Formula & Space group & Method & Remark & Result \\
\hline
YNiP₂ & P4/nmm, tetragonal & r²SCAN & - & volume of the conventional unit cell 131.4 Å³; number of atoms in the cell 8; volume per atom 16.43 Å³ \\
Al₂PI₂Br & I4̄2d, tetragonal & PBE0 & - & conventional cell volume (96 atoms) 3071 Å³ \\
RbSb & P2₁2₁2₁, orthorhombic & PBEsol & - & unit cell volume 668.9 Å³; number of formula units Z 8 \\
Lu2Si2O7 & C2/m & PBE & doubtful & volume of the conventional unit cell (22 atoms) 283.7 Å³ \\
FrAuGa & Cmce & r²SCAN & - & unit cell volume (24 atoms) 876.5 Å³ \\
Rh₂F₁₃ & P1̄, triclinic & r²SCAN & - & volume of the unit cell 212.8 Å³; number of atoms in the cell 15 \\
AgNiCoO₄ & P2₁, monoclinic & HSEsol & - & cell volume 312.5 Å³; number of formula units Z 4; volume per atom 11.16 Å³ \\
T′-lanthanum cuprate & - & PBEsol & - & volume of the unit cell (Z = 2) 196.0 Å³; volume per atom 14.00 Å³ \\